Calculations on hexagonal Y3Au2In3 in P-62m with r2SCAN meta-GGA yield a ⟨q_Bader⟩(Y) of 1.69 e, a ⟨q_Bader⟩(Au) of -1.70 e and a ⟨q_Bader⟩(In) of -0.55 e. With r2SCAN with HSE06 band edges, we obtain for an oxygen interstitial (O_i) in gamma-BiB3O6 (remark: further charges may be stable) a zero-phonon transition energy for hole capture by the q = -2 defect of 2.65 eV, a Franck–Condon shift for hole capture at charge -2 of 1.27 eV, a ⟨ħω⟩ (h⁺ capture, initial q = -2) of 54 meV, a Huang–Rhys factor (lower bound) for hole capture in the -2 charge state of 23.6, a classical nonradiative hole-trapping barrier (defect charge -2 before capture) of 0.37 eV and a PL peak position for radiative hole capture by the -2 charge state of 1.38 eV. With r2SCAN meta-GGA, we obtain for orthorhombic IrCu5Ga2 in Pbam a DOS at the Fermi level of 0.31 per eV per atom. With r2SCAN+rVV10 with HSE06 band edges, we obtain for P3_121 Te (10-10) on a Pnma PbCl2 (100) substrate, lattice match 2 a VBM of the film relative to the substrate of 2.74 eV and a CBM of the film relative to the substrate of -1.11 eV. Calculations on Ga4BiAs3 in P-43m with r2SCAN+rVV10 yield a net spin moment of 0.00 Bohr magnetons per atom. With r2SCAN meta-GGA, we obtain for cubic La2C3(110) in I-43d (terminated by a half layer of C, with C beneath) a mean specific surface energy of 0.82 J m-2 and an average isotropic surface stress (positive = tensile) of -0.4 N/m. Calculations on monoclinic Mg2Si5N8 in Cc with r2SCAN meta-GGA yield a valence-band separation Ev1 − Ev2 of 0.00 eV. With r2SCAN meta-GGA, we obtain for rhombohedral Hf2CS in R3m an atomic volume of 14.8 Å^3/atom. Calculations on SbAsTe3 in Pnma with HSE06+D3(BJ) yield a theoretical width of the largest electronic gap close to EF of 0.789 eV and a theoretical ε(lowest unoccupied) − ε(highest occupied) of 0.789 eV. With r2SCAN+rVV10 shifted to the HSE06 gap, we obtain for orthorhombic Cs2Se2 in Pbam a n (E ∥ a, λ = 589 nm) of 2.21, a RI at 589 nm (along b) of 2.36 and a refractive index n in the crystallographic c direction at λ = 589 nm of 2.03. Calculations on tetragonal Ti4Zn in I4/mmm (under biaxial strain of +2.4% in the (100) plane, other dimensions fixed) with HSE06 hybrid DFT (remark: without LO-TO splitting) yield a highest-frequency Γ mode without LO–TO splitting of 256 cm-1. Calculations on orthorhombic TiCoSn in Pnma with SevenNet-l3i5 (machine-learned potential) yield an isotropic shear modulus μ (Hill approximation) of 39.76 GPa, a modulus of elasticity (Hill average) of 107.7 GPa, a VRH Poisson's ratio of 0.355, a polycrystalline longitudinal sound velocity of 4.875 km/s, a vt (polycrystal) of 2.312 km/s and a Debye characteristic temperature from elastic data of 302.5 K. With r2SCAN meta-GGA, we obtain for rhombohedral Yb2FeAl3 in R-3m a modulus of the Fe atomic spin moment with SO coupling of 2.85 μ_B and a total spin mag. moment incl. SO coupling of 2.63 μB per formula unit. With r2SCAN shifted to the HSE06 gap, we obtain for monoclinic La12Cu6O25 in C2 a theoretical onset energy in excess of the band gap Eg of 0.00 eV, an optical absorption edge at 10 μm⁻¹ (direct transitions only) of 1.31 eV, an absorption coefficient at 589 nm from direct transitions of 37 per μm and a photovoltaic efficiency limit of a 0.5 μm film from direct optical transitions of 32.9 %. Calculations on tetragonal CaMgSb in I4/mmm with r2SCAN+rVV10 (remark: metallic, and in good metals electrons carry most of the heat) yield a ratio of bulk to shear moduli (K/G) of 1.42, a longitudinal sound velocity of 4.87 km/s, a transverse acoustic velocity of 2.93 km/s, an average acoustic velocity of 3.24 km/s, a Debye temperature (ΘD) of 324 K and a minimum lattice thermal conductivity of 0.67 W/(m K). Calculations on tetragonal InO in I4/mmm with OFR2 yield an atomic volume of 18.1 Å^3/atom.